First-principles data

1. pyrite-type SiN2, T/K = 600: DFT-r2SCAN heat-carrier mean free path (median) 41 nm, median speed of heat-carrying phonons 8.1 km s⁻¹, median τ_ph (heat carriers) 5.3 ps
2. ordered ZrTa2MoSi1.5Ge0.5 (C2): DFT-PBEsol electronic density of states near the Fermi level (within about 0.4 eV) 0.686 states/eV per atom
3. amorphous silicon zirconium oxynitride (Si0.94Zr0.06O1.263N0.491): r2SCAN+rVV10 (remark: a learned potential made the glass; this method failed its lab check; its conductivities tend to be low) κ_AF(600 K) 1.17 W m⁻¹ K⁻¹
4. MgTi11O20 (Pm): r2SCAN+U valence band effective density of states N_v at room temperature 4.9e+20 cm⁻³, separation of the two highest valence bands in the VBM spin channel 0.02 eV, magnitude of the VBM offset between spin channels 0.18 eV
5. Co2Pd3 (I4/mmm), double counting: fixed, kelvin: 600: PBEsol+DMFT at 600 K with a fixed double counting DMFT magnetic-ion character of the band-edge states (lesser of the two edge values, 0 if there is no gap or a broad band defines it) 0.00 %, average long-lived magnetic moment of the Co atoms from DMFT 1.90 Bohr magnetons
6. CaAg2F8 (P4/mcc): DFT-r2SCAN single-crystal elastic constant C11 47.6 GPa, single-crystal elastic constant C12 4.9 GPa, single-crystal elastic constant C13 19.6 GPa, single-crystal elastic constant C33 71.8 GPa, single-crystal elastic constant C44 17.9 GPa, single-crystal elastic constant C66 18.4 GPa
7. Sc5Sn3As (P63/mcm): DFT-r2SCAN number of electrons in occupied 4s states per As atom 1.6, DOS-weighted average of E − E_F over occupied As 4s states -11.46 eV, number of electrons in occupied 4p states per As atom 3.8, DOS-weighted average of E − E_F over occupied As 4p states -3.41 eV
8. YPd4CuSn2 (R-3m): DFT-r2SCAN orbital-resolved DOS at E_F for Y 4d (eV⁻¹ per Y atom) 0.54, orbital-resolved DOS at E_F for Pd 4d (eV⁻¹ per Pd atom) 0.27, orbital-resolved DOS at E_F for Cu 3d (eV⁻¹ per Cu atom) 0.18, orbital-resolved DOS at E_F for Sn 5s (eV⁻¹ per Sn atom) 0.071, orbital-resolved DOS at E_F for Sn 5p (eV⁻¹ per Sn atom) 0.51
9. Gd3RhAu2In3 (P-62m): DFT-r2SCAN V_zz(Gd) -2.64 ×10²¹ V/m², modulus of the gadolinium nuclear quadrupole coupling e²Qq/h 81.0 MHz, highest pure quadrupole resonance frequency of gadolinium 40.9 MHz, V_zz(Rh) 5.31 ×10²¹ V/m², η of the EFG at Rh 0.32
10. Hf4FeCu3 (P4/mmm): DFT-r2SCAN electronic density of states near the Fermi level (within about 0.2 eV) 0.708 states/eV per atom, DOS spin polarization near E_F 4.24 %, arithmetic mean of the Voigt and Reuss shear moduli 50.22 GPa, E_VRH 134.5 GPa, C11 208.0 GPa, C12 103.0 GPa
11. P4/nmm BiOI(001) on I4/mmm Ba2ZrO4(001): r2SCAN+rVV10 with HSE06 band edges ΔE_v (film relative to the substrate) -1.16 eV, ΔE_c (film relative to the substrate) -3.75 eV
12. skutterudite Co2Ge3Te3, point defect H_i: r2SCAN with HSE06 band edges (+/-) transition level above the valence band 0.50 eV, (+/-) transition level below the conduction band 0.60 eV
13. EuNiIn2 (Cmcm): DFT-r2SCAN absorption cross section per unit volume of a small sphere in water from 400 to 700 nm 16 μm²/μm³, absorption cross section per unit volume of a small sphere in water from 700 to 1350 nm 6.6 μm²/μm³
14. BaPaNbO6 (P-31c): DFT-r2SCAN convex hull distance ΔE_hull 53 meV atom⁻¹, cohesive energy 6.95 eV atom⁻¹, mass per unit volume 6.00 g/cm3, formation enthalpy with spin-orbit coupling -3.417 eV atom⁻¹
15. HfTiS4 (P21), (001) surface, 12.2 Å film: BLYP surface IP 4.99 eV
16. Al4CO4 (Cmc2_1): DFT-r2SCAN number of electrons in occupied 3p states per Al atom 0.9, Al 3p-band center vs. VBM (occupied states) -4.06 eV, number of electrons in occupied 2p states per C atom 4.1, C 2p-band center vs. VBM (occupied states) -0.48 eV, number of electrons in occupied 2p states per O atom 5.2, O 2p-band center vs. VBM (occupied states) -3.49 eV
17. α-AgSbS2 (C2/c), interstitial Sb: DFT-HSE06 (remark: further charges may be stable) (+/-) transition level above the valence band 0.99 eV, (+/-) transition level below the conduction band 1.13 eV
18. AgTaO3 (R-3c): DFT-HSE06 calculated minimum direct energy gap 3.52 eV, calculated fundamental gap including spin–orbit effects 3.37 eV, calculated minimum vertical band gap in the presence of SOC 3.39 eV
19. SrCaPdPt (Amm2): DFT-r2SCAN interband imaginary permittivity ε″ at 3 eV 9.2, interband imaginary permittivity ε″ at 5 eV 5.1
20. VFeCu (Cmcm): DFT-r2SCAN average net Bader charge per V atom 0.88 e, average net Bader charge per Fe atom -0.51 e, average net Bader charge per Cu atom -0.37 e
21. rhombohedral GdOF, (0001)-oriented surface, F termination above Gd, from the bulk band edges: DFT-r2SCAN surface IP 6.65 eV
22. LaSeF (Pnma): r2SCAN+rVV10 electron effective mass m_e* along the a direction 1.6 m0, b-axis electron effective mass 2.1 m0, c-axis electron effective mass 9.5 m0
23. amorphous Si65N18C17 at 2.502 g/cm³: r2SCAN+rVV10 (remark: a learned potential made the glass) modulus of elasticity in tension 164.321 GPa, average bond distance 2.041 Å, E_form -0.103 eV atom⁻¹, P -5.165 GPa
24. BaSrMgAs2 (Cmc2_1), (010)-oriented surface, 17.3 Å slab: DFT-PBEsol surface electron affinity (EA) 1.96 eV
25. Y2Hf2N3 (R-3m): DFT-r2SCAN mass per unit volume 9.14 g/cm3, ΔE vs. competing phases 123 meV atom⁻¹, cohesive energy 6.64 eV atom⁻¹, total density of states (TDOS) at E_F 0.49 per eV per atom
26. PdSiTe4 (C2/m): r2SCAN+rVV10 (ρλ)_max (worst transport axis) 86.8 ×10⁻¹⁶ Ω m²
27. SiO2(10-10) [P3_221]/Li2O(111) [Fm-3m]: r2SCAN+rVV10 minimum interfacial distance 1.61 Å
28. orthorhombic Ba2SiO4 (Pnma), Ba migration by the vacancy mechanism, charge: 2, path: the easiest: HSE06 on a learned potential's paths barrier height for migration 1.55 eV
29. Ba2ThTaO6 (I4/m): DFT-r2SCAN net spin moment 0.00 μ_B/atom
30. Mg0.754Ca0.246O (Fm-3m), substitutionally disordered alloy: DFT-HSE06 calculated fundamental gap including spin–orbit effects 5.99 eV, calculated bandgap bowing coefficient b 2.62 eV
31. (NH3OH)Cl (P2_1/c): DFT-HSE06 calculated band-gap energy 7.13 eV
32. Li3Hg (Fm-3m): DFT-r2SCAN bulk modulus B 27 GPa